1. monoclinic Sr₂InNbO₆ [P2₁/c]: DFT-LDA unit-cell volume (20 atoms) 258.0 Å³, volume per atom 12.90 Å³
2. hexagonal Ca₃Mg₂Hg₃ [P6₃/mcm]: r2SCAN meta-GGA unit cell volume (Z = 2) 422.4 Å³
3. tetragonal HfPbO₄ [P-4m2]: DFT (PBE) unit-cell volume 74.81 Å³, number of formula units Z 1
4. trigonal Rb₃TlAu₆Se₅ [P31m]: r2SCAN+rVV10 volume of the conventional unit cell (15 atoms) 453.4 Å³
5. cubic MgMnRuGa [F-43m]: r2SCAN meta-GGA volume of the unit cell (Z = 4) 231.2 Å³, volume per atom 14.45 Å³
6. Ag24Sb7PS32 [Cm]: r2SCANh cell volume 3057 Å³, number of atoms in the cell 128, volume per atom 23.88 Å³
7. trigonal Cd₂ZnS₂Te [P3m1]: Stillinger-Weber (force field) volume of the unit cell (Z = 1) 154.4 Å³
8. Ca3Ir2O6 [R-3c]: DFT (PBEsol) unit-cell volume (hexagonal axes, Z = 6) 801.0 Å³, volume per atom 12.14 Å³
9. monoclinic GaAl₃PAs₃ [Cm]: SevenNet-0 (machine-learned potential) unit-cell volume 365.4 Å³, number of formula units Z 2
10. monoclinic NiV₂Cl₆ [C2/m]: r2SCAN+U unit cell volume (18 atoms) 401.9 Å³
11. monoclinic CsVAs₂S₇ [C2]: r2SCAN meta-GGA unit cell volume (22 atoms) 609.0 Å³, volume per atom 27.68 Å³
12. monoclinic MgSbSe₂Cl [P2₁/m]: HSE06+D3 cell volume V (Z = 2) 249.1 Å³